DFT results

* Bi2CuPtO6 (space group P21/c): r²SCAN (remark: may be too low, without LO-TO splitting) highest lattice vibrational frequency 649 1/cm
* Ga₄MgO₇ (space group C2/c, monoclinic): r²SCAN highest lattice vibrational frequency 824 1/cm, highest zone-centre LO frequency 824 1/cm, phonon band center 391 1/cm, first-moment Debye temperature 751 K, widest gap in the phonon density of states 92 1/cm, zero-point energy (ZPE) 72.8 meV per atom
* Pt₄Zr₂HfSb₄ (space group I4̄2m, tetragonal): r²SCAN highest lattice vibrational frequency 231 1/cm, phonon band center 141 1/cm, first-moment Debye temperature 270 K, widest gap in the phonon density of states 10 1/cm, zero-point energy (ZPE) 26.2 meV per atom, cV(298 K) 0.161 J/(g K)
* Pd₅Fe (space group Cmmm, orthorhombic): r²SCAN highest lattice vibrational frequency 242 1/cm, phonon band center 148 1/cm, first-moment Debye temperature 283 K, widest gap in the phonon density of states 0 1/cm, zero-point energy (ZPE) 27.5 meV per atom, cV(298 K) 0.243 J/(g K)
* CuAuF5 (space group P-1): r²SCAN highest lattice vibrational frequency 650 1/cm, highest zone-centre LO frequency 650 1/cm
* NiVB₂O₆ (space group P1̄, triclinic): r²SCAN+U highest lattice vibrational frequency 1376 1/cm, highest zone-centre LO frequency 1376 1/cm, phonon band center 547 1/cm, first-moment Debye temperature 1049 K, widest gap in the phonon density of states 205 1/cm, zero-point energy (ZPE) 101.7 meV per atom
* HfInSbO₆ (space group P3̄1c, trigonal): r²SCAN highest lattice vibrational frequency 697 1/cm, highest zone-centre LO frequency 697 1/cm, phonon band center 368 1/cm, first-moment Debye temperature 705 K, widest gap in the phonon density of states 32 1/cm, zero-point energy (ZPE) 68.4 meV per atom
* AlSr₃HO₄ (space group I4/mcm, tetragonal): r²SCAN highest lattice vibrational frequency 1063 1/cm, highest zone-centre LO frequency 1062 1/cm, phonon band center 368 1/cm, first-moment Debye temperature 705 K, widest gap in the phonon density of states 143 1/cm, zero-point energy (ZPE) 68.4 meV per atom
* Zn2SiF8 (space group C2/m): r²SCAN highest lattice vibrational frequency 834 1/cm, highest zone-centre LO frequency 834 1/cm, phonon band center 337 1/cm, first-moment Debye temperature 647 K, widest gap in the phonon density of states 107 1/cm, zero-point energy (ZPE) 62.7 meV per atom
* In₂MnCuTe₄ (space group I4̄2m, tetragonal): r²SCAN+rVV10 highest lattice vibrational frequency 193 1/cm, phonon band center 107 1/cm, first-moment Debye temperature 204 K, widest gap in the phonon density of states 11 1/cm, zero-point energy (ZPE) 19.8 meV per atom, cV(298 K) 0.226 J/(g K)
* FeNaCs₂F₆ (space group Fm3̄m, cubic): r²SCAN+U highest lattice vibrational frequency 488 1/cm, phonon band center 210 1/cm, first-moment Debye temperature 403 K, widest gap in the phonon density of states 43 1/cm, zero-point energy (ZPE) 39.1 meV per atom, cV(298 K) 0.489 J/(g K)
* CuAu-ordered InCuTe₂ (space group P4̄m2, tetragonal): r²SCAN+rVV10 highest lattice vibrational frequency 196 1/cm, highest zone-centre LO frequency 192 1/cm, phonon band center 117 1/cm, first-moment Debye temperature 225 K, widest gap in the phonon density of states 0 1/cm, zero-point energy (ZPE) 21.8 meV per atom [experimental value: InCuTe2 (chalcopyrite, I-42d): Debye temperature 195 K (calorimetric, 0 K value, low-temperature specific heat)]
* Cr₈FeZn₃S₁₆ (space group R3m, rhombohedral): r²SCAN highest lattice vibrational frequency 399 1/cm, phonon band center 249 1/cm, first-moment Debye temperature 477 K, widest gap in the phonon density of states 0 1/cm, zero-point energy (ZPE) 46.2 meV per atom, cV(298 K) 0.519 J/(g K)
* CaSi₂O₅ (space group P1̄, triclinic): r²SCAN highest lattice vibrational frequency 1093 1/cm, highest zone-centre LO frequency 1085 1/cm, phonon band center 502 1/cm, first-moment Debye temperature 964 K, widest gap in the phonon density of states 18 1/cm, zero-point energy (ZPE) 93.4 meV per atom
* low-cristobalite GaPO₄: r²SCAN highest lattice vibrational frequency 1209 1/cm, highest zone-centre LO frequency 1209 1/cm, phonon band center 505 1/cm, first-moment Debye temperature 968 K, widest gap in the phonon density of states 348 1/cm, zero-point energy (ZPE) 93.8 meV per atom
* CdI₂ (space group R3̄m, rhombohedral): r²SCAN+rVV10 highest lattice vibrational frequency 150 1/cm, phonon band center 80 1/cm, first-moment Debye temperature 153 K, widest gap in the phonon density of states 0 1/cm, zero-point energy (ZPE) 14.8 meV per atom, cV(298 K) 0.201 J/(g K) [experimental value: CdI2 (CdI2 type, P-3m1): Debye temperature 123.7 K (298 K, from elastic constants, Hill average of single-crystal elastic constants, Brillouin scattering)]
* MgBa₂P₂ (space group Ibam, orthorhombic): r²SCAN+rVV10 highest lattice vibrational frequency 343 1/cm, highest zone-centre LO frequency 343 1/cm, phonon band center 163 1/cm, first-moment Debye temperature 313 K, widest gap in the phonon density of states 0 1/cm, zero-point energy (ZPE) 30.3 meV per atom
* Al₄Sr₁₀Si₆O (space group Immm, orthorhombic): r²SCAN (remark: has imaginary modes) highest lattice vibrational frequency 460 1/cm
* PtCoO₂ (space group R3̄m, rhombohedral): r²SCAN+U (remark: may be too low, without LO-TO splitting) highest lattice vibrational frequency 771 1/cm
* Cr₄MnZnTe₈ (space group F4̄3m, cubic): r²SCAN+rVV10 (remark: may be too low, without LO-TO splitting) highest lattice vibrational frequency 257 1/cm
* MoBaF₆ (space group P1̄, triclinic): r²SCAN+U highest lattice vibrational frequency 631 1/cm, highest zone-centre LO frequency 631 1/cm, phonon band center 258 1/cm, first-moment Debye temperature 495 K, widest gap in the phonon density of states 150 1/cm, zero-point energy (ZPE) 48.0 meV per atom
* NdTlSe₂ (space group R3̄m, rhombohedral): r²SCAN+rVV10 highest lattice vibrational frequency 195 1/cm, highest zone-centre LO frequency 195 1/cm, phonon band center 99 1/cm, first-moment Debye temperature 190 K, widest gap in the phonon density of states 0 1/cm, zero-point energy (ZPE) 18.4 meV per atom
* BaYMnTe4 (space group P21/m): r²SCAN+rVV10 (remark: has imaginary modes; may be too low, without LO-TO splitting) highest lattice vibrational frequency 244 1/cm
* Y4C3 (space group I-43d): r²SCAN highest lattice vibrational frequency 583 1/cm, highest zone-centre LO frequency 583 1/cm, phonon band center 263 1/cm, first-moment Debye temperature 505 K, widest gap in the phonon density of states 95 1/cm, zero-point energy (ZPE) 49.0 meV per atom
* VO(SeO₃)·H₂O (space group P1̄, triclinic): r²SCAN+U+rVV10 highest lattice vibrational frequency 3698 1/cm, highest zone-centre LO frequency 3698 1/cm, phonon band center 672 1/cm, first-moment Debye temperature 1289 K, widest gap in the phonon density of states 1798 1/cm, zero-point energy (ZPE) 124.9 meV per atom
* CaSiP₂ (space group P4₁2₁2, tetragonal): r²SCAN highest lattice vibrational frequency 520 1/cm, highest zone-centre LO frequency 520 1/cm, phonon band center 260 1/cm, first-moment Debye temperature 498 K, widest gap in the phonon density of states 38 1/cm, zero-point energy (ZPE) 48.3 meV per atom
* Mo₂Rb₃Br₉ (space group P6₃/mmc, hexagonal): r²SCAN+U+rVV10 highest lattice vibrational frequency 260 1/cm, highest zone-centre LO frequency 258 1/cm, phonon band center 104 1/cm, first-moment Debye temperature 199 K, widest gap in the phonon density of states 40 1/cm, zero-point energy (ZPE) 19.3 meV per atom
* rocksalt MgS: r²SCAN highest lattice vibrational frequency 407 1/cm, highest zone-centre LO frequency 407 1/cm, phonon band center 228 1/cm, first-moment Debye temperature 437 K, widest gap in the phonon density of states 0 1/cm, zero-point energy (ZPE) 42.4 meV per atom [experimental value: zone-centre LO phonon 430 cm⁻¹ (NaCl type)]
* A15 GaMo₃: r²SCAN highest lattice vibrational frequency 294 1/cm, phonon band center 198 1/cm, first-moment Debye temperature 379 K, widest gap in the phonon density of states 0 1/cm, zero-point energy (ZPE) 36.7 meV per atom, cV(298 K) 0.258 J/(g K)
* CrI3 (space group R-3): r²SCAN+U+rVV10 highest lattice vibrational frequency 256 1/cm, highest zone-centre LO frequency 254 1/cm, phonon band center 119 1/cm, first-moment Debye temperature 228 K, widest gap in the phonon density of states 82 1/cm, zero-point energy (ZPE) 22.1 meV per atom
* BaGeTe₂ (space group C2/c, monoclinic): r²SCAN+rVV10 highest lattice vibrational frequency 177 1/cm, highest zone-centre LO frequency 177 1/cm
* MoGa₂MnO₆ (space group C2/c, monoclinic): r²SCAN+U highest lattice vibrational frequency 788 1/cm, highest zone-centre LO frequency 779 1/cm, phonon band center 365 1/cm, first-moment Debye temperature 700 K, widest gap in the phonon density of states 8 1/cm, zero-point energy (ZPE) 67.8 meV per atom